DFT results

r²SCAN predicts that BaInNi<sub>2</sub> [R-3m] has a formation energy from the elements of -0.19 eV atom⁻¹. r²SCAN gives Cu<sub>3</sub>Pd<sub>3</sub>Sc<sub>2</sub> [Pmmm] a principal EFG component V<sub>zz</sub> at the Sc site of 0.79 ×10²¹ V/m², an EFG asymmetry (Sc) of 0.35, a Sc NQCC (absolute value) of 4.21 MHz and a highest-frequency Sc NQR line of 0.890 MHz. r²SCAN gives V3Sn [Pm-3n] an elastic stiffness constant C<sub>11</sub> of 246 GPa, an elastic stiffness constant C<sub>12</sub> of 52.7 GPa and an elastic stiffness constant C<sub>44</sub> of 62.3 GPa. r²SCAN gives CuF<sub>6</sub>Li<sub>2</sub>Na [R3] an average atomic basin volume of sodium from Bader analysis of 7.6 Å3, an average atomic basin volume of lithium from Bader analysis of 3.0 Å3, an average atomic basin volume of copper from Bader analysis of 7.0 Å3 and an average atomic basin volume of fluorine from Bader analysis of 14.1 Å3. r²SCAN+rVV10 gives W2MoTe4Se2 [P-6m2] a m*<sub>DOS</sub> (electrons) of 1.5 m₀, a N<sub>C</sub> (300 K) of 4.4e+19 cm^-3, a splitting between the lowest and second-lowest conduction bands of 1.14 eV, an effective mass of a hole (m*<sub>h</sub>) of 0.76 m₀, a density of states effective mass of holes of 1.4 m₀ and a valence-band effective DOS at room temperature of 4.1e+19 cm^-3. MACE-MPA-0 (machine-learned potential) predicts that a neutral Au-on-Ag antisite (site 3 of 3) in Au4Ag3Bi [Pmma] (32-atom cell, from the pure elements) (remark: doubtful: the cell, or its vacuum, may be too small for this result) has an energy of formation of -0.01 eV. GGA-PBEsol predicts that Cu<sub>4</sub>S<sub>7</sub>SeSn<sub>2</sub>Zn<sub>2</sub> [Pm] has a bulk modulus B<sub>0</sub> of 77 GPa. r²SCAN shifted to the HSE06 gap gives BaCr<sub>2</sub>H<sub>6</sub> [Cmmm] a calculated absorption onset energy minus bandgap of 0.65 eV, a photon energy at which the direct absorption coefficient reaches 10 μm⁻¹ of 1.65 eV, a 589 nm absorption coefficient due to k-conserving transitions of 24 per μm and a limiting efficiency of a 0.5-micrometre-thick solar cell based on the direct absorption spectrum of 15.2 %. r²SCAN+rVV10 and r²SCAN predicts that CdZnSe2 [Pmn21] (remark: signs depend on the cell's orientation) has an e<sub>15</sub> component of the piezoelectric stress tensor of 0.10 C m⁻², an e<sub>24</sub> component of the piezoelectric stress tensor of 0.12 C m⁻², an e<sub>31</sub> component of the piezoelectric stress tensor of 0.13 C m⁻², an e<sub>32</sub> component of the piezoelectric stress tensor of 0.15 C m⁻² and an e<sub>33</sub> component of the piezoelectric stress tensor of -0.27 C m⁻². r²SCAN predicts that CoNi<sub>4</sub>Y [Cmmm] has a maximum local magnetic moment of 1.92 μB, a spontaneous magnetization of 0.48 T, an absolute DOS spin polarization at E<sub>F</sub> of 58 % and an energy gain of the FM state over the most stable alternative spin configuration of 36 meV per magnetic atom. r²SCAN gives Al<sub>2</sub>Pd<sub>4</sub>YZr [P-6m2] an average atomic basin volume of yttrium from Bader analysis of 15.0 Å3, an average atomic basin volume of zirconium from Bader analysis of 14.2 Å3, an average atomic basin volume of palladium from Bader analysis of 23.8 Å3 and an average atomic basin volume of aluminum from Bader analysis of 9.4 Å3. r²SCAN predicts that Na2LaPuO6 [P21/c] has a m*<sub>DOS</sub> (electrons) of 8.9 m₀, a N<sub>C</sub> (300 K) of 6.6e+20 cm^-3, a spacing of the two lowest conduction bands in the spin channel of the CBM of 0.00 eV, an effective mass of a hole (m*<sub>h</sub>) of 6.4 m₀, a density of states effective mass of holes of 9.5 m₀ and a valence-band effective DOS at room temperature of 7.4e+20 cm^-3. GGA-PBEsol gives CaMg<sub>3</sub> [Pm-3m] (using the Mg<sub>3</sub>Y cell parameters) a lowest ω<sub>opt</sub>(Γ) (< 0 if imaginary) of 157.8 cm^-1, a dimensionless electron–phonon coupling λ<sub>el</sub>-ph of 0.275 and an electronic mean free path at room temperature of 13.89 nm. r²SCAN shifted to the HSE06 gap gives CsUBS4 [P21/m] a refractive index in the long-wavelength limit of 2.29, an optical dielectric constant of 5.23, a 589 nm refractive index of 2.51, a Δn (long-wavelength limit) of 0.180, a birefringence at a wavelength of 589 nm of 0.334 and a photon energy at which the direct absorption coefficient reaches 1 μm⁻¹ of 2.14 eV. GGA-PBEsol gives the (001) surface of B<sub>4</sub>Fe<sub>2</sub>Mo [Immm] (thickness t = 18.8 Å) a ⟨d<sub>NN</sub>⟩ of 1.937 Å, a slab thickness d between the centres of the outermost atoms of 17.09 Å and a minimum nearest-neighbour distance of 1.778 Å. r²SCAN predicts that C<sub>2</sub>GaTa<sub>4</sub> [Cmcm] has a resistivity–mean free path product along the worst axis of 28.8 ×10⁻¹⁶ Ω m².